DFT results

crystal; symmetry; functional; remark; magnetic moment per formula unit [μB]
Co₆TiSiGe₅; P6mm; LDA (VWN); -; 0.00
Mo₂Ir₃Co₃; P-6m2; mTASK; doubtful; 4.01
B2 FeCo; -; r2SCAN+rVV10; -; 4.81
Co₂Ag₂CuRu; C2/m; r2SCAN meta-GGA; another spin order may be lower; 5.48
HfZr₂Co₉; R-3m; r2SCAN meta-GGA; -; 10.99
PdCo₃; Cmmm; TPSS; another spin order may be lower; 5.67
Cs₂Bi₂US₆; C2/m; r2SCAN+rVV10; -; 0.00
ScZr₅N₆; C2/m; r2SCAN meta-GGA; -; 0.00
BaSc₂Te₄; Pnma; r2SCAN+rVV10; -; 0.00
Li₂BaBeAs₂; C2/m; r2SCAN meta-GGA; -; 0.00
Bi₂Tc₂O₇; I-42d; r2SCAN meta-GGA; -; 0.00
wurtzite-stannite Cu2ZnGeS4; Pmn21; r2SCAN meta-GGA; -; 0.00
Hf₂Ti₃Ir; P6₃/mmc; r2SCAN meta-GGA; -; 0.91
V₁₀Ge₃Si₃; Fmm2; r2SCAN meta-GGA; the magnetic order is undecided; 0.00
LiLaTeF2; R3m; HSE06 hybrid DFT; -; 0.00
GaHfN₂; P-3m1; r2SCAN meta-GGA; -; 0.00